compound & space group & method & result \\
\hline
barium aluminum tin oxide (BaAl$_{2}$SnO$_{6}$) & P4/mmm & MACE-MPA-0 (machine-learned potential) & unit cell volume (Z = 1) 113.4 Å³ \\
Na$_{2}$ZnGeO$_{4}$ & Pc & HSE & unit cell volume 214.2 Å³; number of formula units Z 2; volume per atom 13.39 Å³ \\
K3Sr2IrO6 & C2/m & r²SCAN & unit cell volume (Z = 2) 386.6 Å³ \\
Zr$_{2}$RuGa$_{3}$ intermetallic & Cm & r²SCAN & unit cell volume 208.6 Å³; number of formula units Z 2 \\
chalcopyrite silver indium sulfide & - & SCAN & unit cell volume (16 atoms) 390.2 Å³; volume per atom 24.39 Å³ \\
lithium lanthanum scandium telluride (Li$_{2}$LaScTe$_{4}$) & P2/m & r²SCAN & unit cell volume 233.8 Å³; number of formula units Z 1 \\
silver copper gallium telluride (AgCu$_{2}$GaTe$_{4}$) & I$\bar{4}$2m & GGA-PBEsol & unit cell volume (Z = 2) 428.9 Å³ \\
sodium vanadium oxide (NaV$_{2}$O$_{5}$) & Cmcm & GGA-PBEsol & unit cell volume (32 atoms) 450.5 Å³ \\
3R-TaS2 & R3m & rev-vdW-DF2 & unit cell volume (hexagonal axes, Z = 3) 174.2 Å³ \\
ScIr$_{4}$ZnGa$_{2}$ intermetallic & P4/mmm & r²SCAN & unit cell volume (Z = 1) 114.3 Å³ \\
Heusler CuAuZn2 & Fm-3m & r²SCAN & unit cell volume (Z = 4) 226.6 Å³ \\
GeO$_{2}$ (germanium dioxide) & P6$_{3}$/mmc & LDA & unit cell volume (Z = 4) 238.8 Å³ \\